At the r2SCAN+rVV10 level, CaMgSb [I4/mmm, #139] shows a total spin moment of 0.00 μB/formula unit.

According to r2SCAN+U, K<sub>4</sub>MnO<sub>4</sub> [P-1, #2] (remark: the magnetic order is undecided) has a total magnetization per formula unit of 3.00 Bohr magnetons.

At the LDA level, CrSb<sub>2</sub> [Fdd2, #43] shows a total moment μ<sub>tot</sub> of 0.00 μB per formula unit.

At the r²SCAN level, Nb<sub>3</sub>NiSi<sub>3</sub> [C2/m, #12] shows a total magnetization per formula unit of 0.00 Bohr magnetons.